DFT results

Ta3Ga (I-4) by r2SCAN -> nearest neighbours (Ta–Ga) 2.63 Å
Zr2Bi (I4/mmm) by r2SCAN -> nearest neighbours (Zr–Zr) 2.97 Å, nearest neighbours (Zr–Bi) 3.00 Å
KNaIn2Br4 (P2/m) by r2SCAN+rVV10 -> nearest neighbours (Na–Br) 3.04 Å, nearest neighbours (K–Br) 3.18 Å, nearest neighbours (In–Br) 3.24 Å
TiNbVMo (F-43m) by r2SCAN -> nearest neighbours (Nb–V) 2.76 Å, nearest neighbours (Ti–Mo) 2.76 Å, nearest neighbours (Ti–V) 2.76 Å
YNiP (P63/mmc) by r2SCAN -> nearest neighbours (Ni–P) 2.24 Å, nearest neighbours (Y–Ni) 2.93 Å, nearest neighbours (Y–P) 2.95 Å
Cs3KCo2Br8 (P-3m1) by r2SCAN+U+rVV10 -> nearest neighbours (Co–Br) 2.36 Å, nearest neighbours (K–Br) 3.07 Å, nearest neighbours (Cs–Br) 3.44 Å
TbGa3 (P6_3/mmc) by r2SCAN -> nearest neighbours (Ga–Ga) 2.73 Å, nearest neighbours (Tb–Ga) 3.04 Å
La2Cu3Al (P6_3/mmc) by r2SCAN -> nearest neighbours (Cu–Al) 2.60 Å, nearest neighbours (La–Cu) 3.05 Å